r2SCAN meta-GGA run on SrAgP3O9 in P-1 finished: mh* at 7° from [01−1] = 7.0 m_e, mh* at 10° from [011] = 10 m_e, valence-band hole effective mass at an angle of 5° to a = 27 m_e
r2SCAN meta-GGA run on I1 K1 O3 in R3c finished: mh* (ab plane) = 1.2 m_e, effective hole mass along the crystallographic c axis = 1.1 m_e
r2SCAN meta-GGA run on orthorhombic BaGeO3 finished: a-axis hole effective mass = 4.8 m_e, m*h,b = 5.4 m_e, effective hole mass along the crystallographic c axis = 10 m_e
r2SCAN meta-GGA run on C2 Cd1 O6 Pb1 in R-3 finished: mh* (ab plane) = 2.7 m_e, effective hole mass along the crystallographic c axis = 2.2 m_e
r2SCAN+rVV10 run on rhombohedral BiI3 finished: mh* (ab plane) = 1.9 m_e, effective hole mass along the crystallographic c axis = 2.1 m_e
r2SCAN meta-GGA run on I1 K1 Mg1 Ni1 O6 in P312 finished: mh* (ab plane) = 5.8 m_e
r2SCAN meta-GGA run on Rb2Cd3(SO4)3(OH)2·2H2O in Cmc21 finished: effective hole mass along the crystallographic c axis = 2.5 m_e, m*h,b = 14 m_e
r2SCAN+U run on NiPdF6 in R-3 finished: mh* (ab plane) = 5.6 m_e, effective hole mass along the crystallographic c axis = 3.8 m_e
r2SCAN+rVV10 run on SrLaAgTe3 in Cmcm finished: effective hole mass along the crystallographic c axis = 0.42 m_e, a-axis hole effective mass = 1.1 m_e, m*h,b = 1.4 m_e
r2SCAN meta-GGA run on La3CuSiS7 in P63 finished: mh* (ab plane) = 2.8 m_e, effective hole mass along the crystallographic c axis = 9.5 m_e
r2SCAN+rVV10 run on Ce1 Rb3 S6 U2 in C2/m finished: a-axis hole effective mass = 1.8 m_e, m*h,b = 1.8 m_e, hole effective mass perpendicular to the ab plane = 42 m_e
r2SCAN meta-GGA run on In3 Na3 O8 Tc1 in R-3m finished: mh* (ab plane) = 5.4 m_e, effective hole mass along the crystallographic c axis = 18 m_e
r2SCAN meta-GGA run on Nd1 O2 Pr1 S1 in P3m1 finished: mh* (ab plane) = 1.0 m_e, effective hole mass along the crystallographic c axis = 3.3 m_e
r2SCAN meta-GGA run on Ag3 O4 P1 in Pmn21 finished: m*h,b = 1.7 m_e, a-axis hole effective mass = 6.9 m_e, effective hole mass along the crystallographic c axis = 18 m_e
r2SCAN+rVV10 run on C12H9ClN2O2Ru in P-1 finished: mh* at 21° from [10−1] = 20 m_e, mh* at 15° from [101] = 39 m_e
r2SCAN meta-GGA run on F10 Mg3 Sr2 in C2/m finished: m*h,b = 13 m_e, hole effective mass at 2° from the c axis = 14 m_e
r2SCAN+U run on Ba2 F8 V1 in C2/m finished: effective hole mass along a direction tilted 8° from the normal to the a–b plane = 8.6 m_e, valence-band hole effective mass at an angle of 8° to a = 11 m_e
r2SCAN meta-GGA run on O12 Re3 Yb1 in P63/m finished: mh* (ab plane) = 22 m_e, effective hole mass along the crystallographic c axis = 8.0 m_e
r2SCAN+U run on Cu1 Li3 Ni2 O6 in C2/m finished: m*h,b = 0.67 m_e, effective hole mass along the crystallographic c axis = 5.0 m_e
r2SCAN+rVV10 run on C11H14Cl3NO3 in P21 finished: effective hole mass along a direction tilted 13° from the normal to the a–b plane = 9.4 m_e, valence-band hole effective mass at an angle of 13° to a = 21 m_e, m*h,b = 21 m_e
r2SCAN meta-GGA run on Gd1 O4 Ru1 in P-1 finished: mh* (36° from b*) = 1.9 m_e, hole effective mass at 26° from the c axis = 2.8 m_e, hole effective mass mh* at 41° from the (100) normal = 4.7 m_e
r2SCAN+rVV10 run on Ce1 K2 Se4 Y1 in P2/m finished: m*h,b = 25 m_e
r2SCAN+rVV10 run on C30H16Cl2CuN4O4 in P-1 finished: hole effective mass at 2° from the c axis = 8.8 m_e, hole effective mass mh* at 11° from the (100) normal = 47 m_e
r2SCAN meta-GGA run on La5 N9 Si3 in Cmce finished: a-axis hole effective mass = 1.2 m_e, m*h,b = 1.6 m_e, effective hole mass along the crystallographic c axis = 2.0 m_e